First-principles data

- Mn2SiB2 (space group Cmmm): DFT (r2SCAN) unscreened Drude plasma energy 2.68 eV, lowest of the three principal unscreened plasma energies 2.61 eV, solar energy absorption of an opaque layer 46 %, visible light transmission (VLT) through a 10 nm film 24 %, average interband ε₂ between 800 and 2500 nm 38
- CaMgCu10 (space group Pmmm): DFT (r2SCAN) unscreened Drude plasma energy 5.95 eV, lowest of the three principal unscreened plasma energies 5.20 eV, lowest plasmon energy 7.84 eV, Q_LSP (−ε′/ε″) at 633 nm 1.2, solar energy absorption of an opaque layer 25 %, visible light transmission (VLT) through a 10 nm film 37 %
- MnPtZn2 (space group I4/mmm): DFT (r2SCAN) unscreened Drude plasma energy 4.73 eV, lowest plasmon energy 13.48 eV, solar energy absorption of an opaque layer 41 %, visible light transmission (VLT) through a 10 nm film 15 %, average interband ε₂ between 800 and 2500 nm 24
- Y6AuSe3S2 (space group C2/m): DFT (r2SCAN) unscreened Drude plasma energy 2.42 eV, lowest of the three principal unscreened plasma energies 2.21 eV, lowest plasmon energy 16.43 eV, Q_LSP (−ε′/ε″) at 633 nm 0.48, solar energy absorption of an opaque layer 49 %, visible light transmission (VLT) through a 10 nm film 51 %
- Sc2IrAuC (space group P4/mmm): DFT (r2SCAN) unscreened Drude plasma energy 4.02 eV, lowest of the three principal unscreened plasma energies 3.69 eV, lowest plasmon energy 10.70 eV, solar energy absorption of an opaque layer 47 %, visible light transmission (VLT) through a 10 nm film 34 %, width of the photon-energy range with hyperbolic dispersion 0.00 eV
- Sc4Pd3Sn (space group R-3m): DFT (r2SCAN) unscreened Drude plasma energy 4.22 eV, lowest of the three principal unscreened plasma energies 3.67 eV, lowest plasmon energy 12.62 eV, Q_LSP (−ε′/ε″) at 633 nm 0.17, solar energy absorption of an opaque layer 44 %, visible light transmission (VLT) through a 10 nm film 44 %
- Ag5Au6Sb (space group Immm): DFT (r2SCAN) unscreened Drude plasma energy 5.60 eV, lowest of the three principal unscreened plasma energies 5.18 eV, Q_LSP (−ε′/ε″) at 633 nm 1.3, solar energy absorption of an opaque layer 25 %, visible light transmission (VLT) through a 10 nm film 33 %, width of the photon-energy range with hyperbolic dispersion 0.00 eV
- Pd2InSe3 (space group P-3m1): DFT (r2SCAN) unscreened Drude plasma energy 3.04 eV, lowest of the three principal unscreened plasma energies 2.59 eV, lowest plasmon energy 16.94 eV, solar energy absorption of an opaque layer 44 %, visible light transmission (VLT) through a 10 nm film 23 %, width of the photon-energy range with hyperbolic dispersion 0.00 eV
- NaAuGa3 (space group I4mm): DFT (r2SCAN) unscreened Drude plasma energy 6.63 eV, lowest of the three principal unscreened plasma energies 6.56 eV, lowest plasmon energy 12.38 eV, Q_LSP (−ε′/ε″) at 633 nm 0.79, solar energy absorption of an opaque layer 30 %, visible light transmission (VLT) through a 10 nm film 26 %
- CaCu5-type YFe5: DFT (r2SCAN) unscreened Drude plasma energy 4.27 eV, lowest of the three principal unscreened plasma energies 4.21 eV, lowest plasmon energy 8.50 eV, Q_LSP (−ε′/ε″) at 633 nm 0.14, solar energy absorption of an opaque layer 41 %, visible light transmission (VLT) through a 10 nm film 25 %
- CaMg4Pd5 (space group P4/mmm): DFT (r2SCAN) unscreened Drude plasma energy 5.92 eV, lowest of the three principal unscreened plasma energies 5.02 eV, Q_LSP (−ε′/ε″) at 633 nm 1.1, solar energy absorption of an opaque layer 26 %, visible light transmission (VLT) through a 10 nm film 40 %, width of the photon-energy range with hyperbolic dispersion 0.00 eV
- Y3Au4In2 (space group Amm2): DFT (r2SCAN) unscreened Drude plasma energy 3.63 eV, lowest of the three principal unscreened plasma energies 2.51 eV, lowest plasmon energy 11.72 eV, Q_LSP (−ε′/ε″) at 633 nm 0.11, solar energy absorption of an opaque layer 42 %, visible light transmission (VLT) through a 10 nm film 25 %